Simulation summary

## C15H14O5S (space group No. 2)
r2SCAN+rVV10 results
nearest neighbours (C–H): 1.08 Å
nearest neighbours (C–O): 1.22 Å
nearest neighbours (C–C): 1.38 Å
nearest neighbours (O–S): 1.43 Å

## ordered In0.75Ga1.25O3 (space group No. 230)
the study of doping limits (r2SCAN, against HSE06's band edges) results
n-type doping limit below the conduction-band bottom: -1.24 eV

## NbAl5 (space group No. 38)
DFT-LDA results
density of states within about 0.2 eV of the Fermi level: 0.383 states/eV per atom

## CoPd7 (space group Fm-3m)
HSE12 results
remark: doubtful
net moment: 0.6 μB/atom

## TaNbV2O10 (space group No. 38)
DD-PBE0+SOC results
calculated band gap: 3.2 eV

## Rb2Si2S5 (space group No. 15), calculated at 300 K
r2SCAN+rVV10 results
frequency below which heat is carried (50%): 24 cm-1
frequency below which heat is carried (90%): 68 cm-1

## MgCdHg2Te4 (space group No. 121)
DFT-LDA results
remark: doubtful: the gap is so narrow that the bands may be inverted
mean electron mass: 0.03 m_e

## La2ScIr4Si3 (space group No. 115)
r²SCAN results
volume: 18 Å³/atom

## IrIn2 (space group No. 225)
optB88-vdW results
volume: 22 Å³/atom

## Cs2V3MoF12 (space group R-3m)
r2SCAN+U results
states at the Fermi level per eV per atom of its element (V 3d): 0.57
states at the Fermi level per eV per atom of its element (Mo 4d): 0.001
states at the Fermi level per eV per atom of its element (F 2p): 0.018

## Cs2PbCl6 (space group No. 225)
r2SCAN+rVV10 results
rms displacement along one axis at 298 K (Cs): 0.163 Å
rms displacement along one axis at 298 K (Pb): 0.133 Å
rms displacement along one axis at 298 K (Cl): 0.164 Å

## LiCu3HfS4 (space group No. 215)
r²SCAN results
nearest neighbours (Hf–S): 2.37 Å
nearest neighbours (Cu–S): 2.40 Å
nearest neighbours (Li–S): 2.46 Å

## Ti6FeTe2 (space group No. 189)
r²SCAN results
absorption of a small sphere in water (400 to 700 nm): 12 μm²/μm³
absorption of a small sphere in water (700 to 1350 nm): 4.3 μm²/μm³

## Ni2Cu2Ga (space group No. 12)
r²SCAN results
bulk modulus: 181 GPa

## Tl2CdO2 (space group No. 164)
HSE results
calculated band gap: 1.2 eV

## (101)-oriented CuCd2InS4 surface (space group No. 121)
r2SCAN+rVV10 results
surface energy: 0.7 J/m2

## Ba3Fe2HfO8 (space group No. 164)
r2SCAN+U results
sizes of spin moments (with spin-orbit coupling, Fe): 3.63 μB

## B5N2P2As (space group No. 119), -3% strain applied along the [001] axis
HSE results
mean transverse strain: 0.677 %

## Ga3Sc2In2N7 (space group No. 139)
PET-OMat-S (machine-learned potential) results
lowest optical phonon at the zone centre (negative if imaginary): -179.2 cm⁻¹

## C3H2F3N (space group P212121)
r2SCAN + spin-orbit coupling results
valence spin splitting: 0.00 meV
conduction spin splitting: 0.00 meV

## (31-42)-oriented Sr6BiFe(BO3)6 surface (space group No. 148), top layer 2 O, then O, from the bulk band edges
HSE results
surface electron affinity: 2.7 eV

## In2Ga2NAs3 (space group Cm)
WC results
remark: doubtful: it includes the strain energy of another functional's geometry
energy of formation: -0.1 eV/atom

## SrCaAuAs (space group No. 216)
r2SCAN+rVV10 results
electron density of states mass: 1.2 m_e
effective density of conduction states at 300 K: 3.4e+19 per cm³
distance to the next conduction band: 1.17 eV
hole mass: 0.17 m_e
hole density of states mass: 0.68 m_e
effective density of valence states at 300 K: 1.4e+19 per cm³

## CaLaPtSi3 (space group No. 69)
r²SCAN results
quadrupole coupling size (La): 10.8 MHz
highest NQR line (La): 2.32 MHz

## ZrSnGe2O7 (space group No. 5)
r²SCAN results
electrons per atom (filled shells, Zr 4d): 1.7
band centre from the valence band top (filled shells, Zr 4d): -4.54 eV
electrons per atom (filled shells, Sn 5s): 1.8
band centre from the valence band top (filled shells, Sn 5s): -3.43 eV
electrons per atom (filled shells, Sn 5p): 0.9
band centre from the valence band top (filled shells, Sn 5p): -4.04 eV

## (001)-oriented NaGaH4 surface (space group No. 63), top layer H, then NaGaH2, from the bulk band edges
HSE results
surface electron affinity: 1.4 eV

## Y3NS3 (space group No. 62)
r²SCAN results
energy above hull: 9 meV/atom
cohesive energy: 6.01 eV/atom
density: 4.25 g/cm³

## Pb3CdSe4 (space group C2/m)
DFT-LDA results
lowest optical phonon at the zone centre (negative if imaginary): 50.36 cm⁻¹

## RbDyCdBr6 (space group No. 163)
r2SCAN+rVV10 results
remark: 4f levels left out
energy above hull: 31 meV/atom
density: 4.28 g/cm³

## YZr2Pt3 (space group No. 123)
rev-vdW-DF2 results
density of states within about 0.4 eV of the Fermi level: 0.843 states/eV per atom

## La3CoCu (space group P-1)
r²SCAN results
energy of formation: 0.0 eV/atom

## Sr2GaRuO6 (space group No. 225)
HSE results
calculated band gap: 2.1 eV